First-principles data

Ba2Sr2Fe4O11 in Cmmm, orthorhombic, calculated at 600 K by r2SCAN+U (remark: metallic, and in good metals electrons carry most of the heat; the lattice part leaves out scattering by electrons, so may be too high) → κ_ph ∥ a 2.0 W/mK, lattice thermal conductivity along the b axis 1.9 W/mK, LTC along the c-axis 2.6 W/mK
CaLaNiPd in Amm2, orthorhombic by r²SCAN → per-atom electron population of the occupied La(5d) states 2.3, centroid of the occupied La 5d PDOS (E_F = 0) -2.09 eV, per-atom electron population of the occupied La(4f) states 0.2, centroid of the occupied La 4f PDOS (E_F = 0) -1.66 eV, per-atom electron population of the occupied Ni(3d) states 8.9, centroid of the occupied Ni 3d PDOS (E_F = 0) -1.54 eV
La8Cu2Au in C2/m, monoclinic by r²SCAN → reflectivity at 450 nm 63 %, reflectivity at 550 nm 69 %, reflectivity at 633 nm 68 %, reflectivity at 650 nm 68 %
Cu3Au-type MnPt3 by r²SCAN → maximum phonon wavenumber 217 cm^-1, arithmetic mean of the phonon frequencies 140 cm^-1, Debye temperature from the mean phonon frequency 268 K, largest gap in the phonon spectrum 0 cm^-1, vibrational zero-point energy 26.0 meV per atom, constant-volume specific heat capacity at 298 K 0.149 J g⁻¹ K⁻¹
V4CN in P2_1/c, monoclinic by r²SCAN → ⟨V_Bader⟩(V) 10.6 Å^3, ⟨V_Bader⟩(C) 11.0 Å^3, ⟨V_Bader⟩(N) 9.6 Å^3
LaMg2Ni in Cmcm, orthorhombic by r²SCAN → mean La on-site force constant 67 N/m, mean Mg on-site force constant 69 N/m, mean Ni on-site force constant 44 N/m
Al4B2N4AsP in Cm, monoclinic by r²SCAN → ΔE_f -0.88 eV/atom
CrSO4·5H2O in P-1, triclinic by r2SCAN+U+rVV10 → Curie transition temperature 0.72 K, T_ord (mean field) 1.2 K, Weiss constant θ 1.2 K, magnon band width 0.27 meV, stiffness constant D in the magnon dispersion E = Dq² 0.65 meV Å², A_ex 0.01 pJ/m
TeSeO in P21/m by r2SCAN+rVV10 → hydrostatic pressure coefficient of the energy gap -92.7 meV/GPa, theoretical band gap volume deformation potential 2.04 eV, theoretical logarithmic volume derivative of the minimum direct bandgap 2.25 eV, incompressibility K 22.0 GPa
Al3NAs2 in I-4m2, +4.5% biaxial strain in the (001) plane by HSE → theoretical VBM–CBM gap 1.62 eV
Li5Co2MnO8 in P1, triclinic by HSE → highest Mn on-site moment magnitude within atom-centered spheres 2.58 Bohr magnetons, highest Co on-site moment magnitude within atom-centered spheres 0.95 Bohr magnetons
Cs2TeCl4Br2 in I4/mmm by PBEsol+D3 → m_h* (harmonic average over directions) 1.348 m₀
LaCo6Ga6 in Immm by r²SCAN → net spin moment 0.79 μ_B/atom
Ti2TaRh3 in P4/mmm, tetragonal by r²SCAN → ⟨V_Bader⟩(Ti) 9.3 Å^3, ⟨V_Bader⟩(Ta) 14.5 Å^3, ⟨V_Bader⟩(Rh) 18.9 Å^3
HfZrNb2Ge2 in I4mm, tetragonal by r²SCAN → ΔE_f -0.73 eV/atom
β-plumbic oxide by GGA-PBEsol → ΔE_f -0.82 eV/atom [experiment: formation enthalpy = -277.4 kJ/mol, or -0.9584 eV/atom (plattnerite, 298.15 K)]